DFT results

## CsRbHg3Sn2S8 in P1, No. 1
r2SCAN+D3(BJ)-ATM results
unit-cell volume (15 atoms): 435.1 Å³

## ilmenite-type zinc tin trioxide
rigid-ion Morse (force field) results
unit-cell volume (hexagonal axes): 336.6 Å³
number of formula units Z: 6
volume per atom: 11.22 Å³

## Hf2TeSe in Pc
r²SCAN results
unit-cell volume: 172.2 Å³
number of formula units Z: 2

## Cs5RbAu4I2 in C2/m, No. 12
r²SCAN results
unit-cell volume (24 atoms): 1216 Å³

## WRuNi2 in I4/mmm, No. 139
PBEsol results
unit-cell volume: 98.93 Å³
number of atoms in the cell: 8

## Tl2PaCl7 in C2/c, No. 15
r2SCAN+rVV10 results
unit-cell volume (40 atoms): 1091 Å³
volume per atom: 27.28 Å³

## Sc3CuO in Pm-3m, No. 221
SevenNet-l3i5 (machine-learned potential) results
unit-cell volume: 80.83 Å³
number of formula units Z: 1
volume per atom: 16.17 Å³

## AgY3S3TeSe in P-6, No. 174
PBEsol results
unit-cell volume (9 atoms): 325.3 Å³

## Pr5Ge2Te2 in Cmce, No. 64
r2SCAN+rVV10 results
unit-cell volume (Z = 4): 1055 Å³

## Cs2Se2S in Pmn21, No. 31
r²SCAN results
unit-cell volume (Z = 4): 748.4 Å³

## niobia in Pnma, No. 62
r²SCAN results
unit-cell volume: 394.5 Å³
number of formula units Z: 4

## TiPdSi2 in Pmn21, No. 31
PBE results
unit-cell volume: 116.9 Å³
number of atoms in the cell: 8

## C9H13NO6S in P21, No. 4
r2SCAN+rVV10 results
unit-cell volume (60 atoms): 549.6 Å³
volume per atom: 9.160 Å³

## W3MoSe8 in P-6m2, No. 187
rev-vdW-DF2 results
unit-cell volume: 247.0 Å³
number of formula units Z: 1
volume per atom: 20.58 Å³

## SnMoSe4 in P2/m
rev-vdW-DF2 results
unit-cell volume (Z = 1): 140.9 Å³
volume per atom: 23.48 Å³

## InGaAs2 in P3m1, No. 156
MS2 results
unit-cell volume (4 atoms): 102.3 Å³

## NaLiS in P63/mmc, No. 194
PBE results
unit-cell volume (6 atoms): 108.3 Å³

## PtIrSi in P4/nmm, No. 129
MACE-MPA-0 (machine-learned potential) results
unit-cell volume (6 atoms): 89.59 Å³

## Ca3SiTe in P-6m2, No. 187
PET-OMat-S (machine-learned potential) results
unit-cell volume (5 atoms): 152.5 Å³

## TiWAl6 in P4/mmm, No. 123
r²SCAN results
unit-cell volume (Z = 1): 121.0 Å³

## Cs2AgGaCl6 in Fm-3m
BEEF-vdW results
unit-cell volume (Z = 4): 1178 Å³

## InAlBAs3 in Cm, No. 8
r²SCAN results
unit-cell volume: 252.7 Å³
number of formula units Z: 2

## YMoSbO7 in P212121, No. 19
r2SCAN+rVV10 results
unit-cell volume: 522.0 Å³
number of atoms in the cell: 40

## ErAu4 in I4/m
PBEsol results
unit-cell volume (10 atoms): 184.7 Å³